Y2CuAu (space group P21/m) | r2SCAN | intraband plasma frequency: 3.37 eV | RMS Fermi velocity: 3.61 ×10⁵ m/s | resistivity–mean free path product (ρλ): 16.9 ×10⁻¹⁶ Ω m² | smallest intraband plasma frequency: 3.00 eV | largest principal value of ω_p: 3.54 eV | ρλ product along the best axis: 15.4 ×10⁻¹⁶ Ω m²
Mg3RhSn2 (space group Immm) | r2SCAN | intraband plasma frequency: 5.34 eV | RMS Fermi velocity: 7.75 ×10⁵ m/s | resistivity–mean free path product (ρλ): 14.3 ×10⁻¹⁶ Ω m² | smallest intraband plasma frequency: 3.39 eV | largest principal value of ω_p: 6.51 eV | ρλ product along the best axis: 10.2 ×10⁻¹⁶ Ω m²
PdCu6Au (space group P-6m2) | r2SCAN | intraband plasma frequency: 6.75 eV | RMS Fermi velocity: 8.95 ×10⁵ m/s | resistivity–mean free path product (ρλ): 10.1 ×10⁻¹⁶ Ω m² | smallest intraband plasma frequency: 6.34 eV | largest principal value of ω_p: 7.49 eV | ρλ product along the best axis: 8.56 ×10⁻¹⁶ Ω m²
orthorhombic MgAg2Zn (space group Imm2) | r2SCAN | intraband plasma frequency: 7.24 eV | RMS Fermi velocity: 12.5 ×10⁵ m/s | resistivity–mean free path product (ρλ): 12.3 ×10⁻¹⁶ Ω m² | smallest intraband plasma frequency: 5.75 eV | largest principal value of ω_p: 7.89 eV | ρλ product along the best axis: 10.9 ×10⁻¹⁶ Ω m²
monoclinic Ba6AsTe2I3 (space group C2/m) | r²SCAN+rVV10 | intraband plasma frequency: 2.93 eV | RMS Fermi velocity: 6.14 ×10⁵ m/s | resistivity–mean free path product (ρλ): 36.1 ×10⁻¹⁶ Ω m² | smallest intraband plasma frequency: 2.70 eV | largest principal value of ω_p: 3.05 eV | ρλ product along the best axis: 33.7 ×10⁻¹⁶ Ω m²
tetragonal Sr4PtAsO (space group I4mm) | r²SCAN+rVV10 | intraband plasma frequency: 2.21 eV | RMS Fermi velocity: 3.88 ×10⁵ m/s | resistivity–mean free path product (ρλ): 40.4 ×10⁻¹⁶ Ω m² | smallest intraband plasma frequency: 0.45 eV | largest principal value of ω_p: 2.69 eV | ρλ product along the best axis: 27.3 ×10⁻¹⁶ Ω m²
orthorhombic Ca6Pd2Ga (space group Immm) | r2SCAN | intraband plasma frequency: 2.43 eV | RMS Fermi velocity: 3.34 ×10⁵ m/s | resistivity–mean free path product (ρλ): 31.3 ×10⁻¹⁶ Ω m² | smallest intraband plasma frequency: 1.81 eV | largest principal value of ω_p: 3.10 eV | ρλ product along the best axis: 21.7 ×10⁻¹⁶ Ω m²
cubic La12Ni6P (space group Im-3) | r2SCAN | intraband plasma frequency: 1.92 eV | RMS Fermi velocity: 1.80 ×10⁵ m/s | resistivity–mean free path product (ρλ): 26.5 ×10⁻¹⁶ Ω m²
MgPt6B3 (space group Cm) | r2SCAN | intraband plasma frequency: 3.46 eV | RMS Fermi velocity: 5.08 ×10⁵ m/s | resistivity–mean free path product (ρλ): 22.8 ×10⁻¹⁶ Ω m² | smallest intraband plasma frequency: 2.64 eV | largest principal value of ω_p: 4.60 eV | ρλ product along the best axis: 13.6 ×10⁻¹⁶ Ω m²
hexagonal GdAuIn (space group P-62m) | r2SCAN | intraband plasma frequency: 2.59 eV | RMS Fermi velocity: 4.07 ×10⁵ m/s | resistivity–mean free path product (ρλ): 33.7 ×10⁻¹⁶ Ω m² | smallest intraband plasma frequency: 1.78 eV | largest principal value of ω_p: 3.72 eV | ρλ product along the best axis: 17.7 ×10⁻¹⁶ Ω m²
orthorhombic lutetium tritelluride (space group Cmcm) | r²SCAN+rVV10 | intraband plasma frequency: 6.11 eV | RMS Fermi velocity: 14.9 ×10⁵ m/s | resistivity–mean free path product (ρλ): 20.2 ×10⁻¹⁶ Ω m² | smallest intraband plasma frequency: 0.59 eV | largest principal value of ω_p: 7.67 eV | ρλ product along the best axis: 13.0 ×10⁻¹⁶ Ω m²
Y4GeSe3 (space group I4/mmm) | r2SCAN | intraband plasma frequency: 4.36 eV | RMS Fermi velocity: 7.31 ×10⁵ m/s | resistivity–mean free path product (ρλ): 19.4 ×10⁻¹⁶ Ω m² | smallest intraband plasma frequency: 3.85 eV | largest principal value of ω_p: 4.60 eV | ρλ product along the best axis: 17.8 ×10⁻¹⁶ Ω m²
tetragonal ScRh2Sn (space group I4/mmm) | r2SCAN | intraband plasma frequency: 4.80 eV | RMS Fermi velocity: 7.00 ×10⁵ m/s | resistivity–mean free path product (ρλ): 15.2 ×10⁻¹⁶ Ω m² | smallest intraband plasma frequency: 2.57 eV | largest principal value of ω_p: 7.48 eV | ρλ product along the best axis: 6.50 ×10⁻¹⁶ Ω m²
orthorhombic SrPd2Sn (space group Pnma) | r2SCAN | intraband plasma frequency: 3.33 eV | RMS Fermi velocity: 4.64 ×10⁵ m/s | resistivity–mean free path product (ρλ): 22.1 ×10⁻¹⁶ Ω m² | smallest intraband plasma frequency: 2.70 eV | largest principal value of ω_p: 4.08 eV | ρλ product along the best axis: 15.5 ×10⁻¹⁶ Ω m²
Zr5Mn4Ir (space group P4/mmm) | r2SCAN | intraband plasma frequency: 2.42 eV | RMS Fermi velocity: 2.20 ×10⁵ m/s | resistivity–mean free path product (ρλ): 21.1 ×10⁻¹⁶ Ω m² | smallest intraband plasma frequency: 0.91 eV | largest principal value of ω_p: 2.89 eV | ρλ product along the best axis: 14.8 ×10⁻¹⁶ Ω m²
trigonal Ba3Fe2PtO9 (space group P-3m1) | r²SCAN+U | intraband plasma frequency: 1.11 eV | RMS Fermi velocity: 1.47 ×10⁵ m/s | resistivity–mean free path product (ρλ): 66.5 ×10⁻¹⁶ Ω m² | smallest intraband plasma frequency: 0.10 eV | largest principal value of ω_p: 1.35 eV | ρλ product along the best axis: 44.5 ×10⁻¹⁶ Ω m²